{"compound": "FePdNi", "space_group": "I4mm", "method": "MACE-MPA-0 (machine-learned potential)", "lowest zone-center optical phonon frequency (negative if imaginary) [cm-1]": 127.7}